When NiSi2 (space group Cmce, #64) is calculated with DFT-r2SCAN, the upper limit of the phonon spectrum is 416 1/cm, the first moment of the normalized phonon density of states is 268 1/cm, the Debye temperature from the mean phonon frequency is 514 K, the width of the largest phonon bandgap is 0 1/cm, the ZPE is 49.8 meV atom⁻¹ and the constant-volume specific heat capacity at 298 K is 0.562 J/(g K).

When Ba(H2PO2)2 (space group Ccce, #68) is calculated with r2SCAN+rVV10, the upper limit of the phonon spectrum is 2433 1/cm.

We ran DFT-r2SCAN on Zn(AsF6)F (space group Imma, #74) and found that its upper limit of the phonon spectrum is 795 1/cm, its highest zone-center longitudinal optical phonon frequency is 795 1/cm, its first moment of the normalized phonon density of states is 325 1/cm, its Debye temperature from the mean phonon frequency is 624 K, its width of the largest phonon bandgap is 62 1/cm and its ZPE is 60.5 meV atom⁻¹.

We ran DFT-r2SCAN on BiScF6 (space group R-3, #148) and found that its upper limit of the phonon spectrum is 606 1/cm, its highest zone-center longitudinal optical phonon frequency is 591 1/cm, its first moment of the normalized phonon density of states is 227 1/cm, its Debye temperature from the mean phonon frequency is 435 K, its width of the largest phonon bandgap is 71 1/cm and its ZPE is 42.2 meV atom⁻¹.